Calculated properties

We ran DFT-r2SCAN on LiGa(PO₄)F (space group P1̄, triclinic) and found that its ⟨V_Bader⟩(Li) is 3.2 Å³, its ⟨V_Bader⟩(Ga) is 6.6 Å³, its ⟨V_Bader⟩(P) is 2.7 Å³, its ⟨V_Bader⟩(O) is 14.6 Å³ and its ⟨V_Bader⟩(F) is 12.4 Å³.
When Au₃Al₂ (space group Pnma, orthorhombic) is calculated with DFT-r2SCAN, the ⟨V_Bader⟩(Au) is 24.9 Å³ and the ⟨V_Bader⟩(Al) is 6.8 Å³.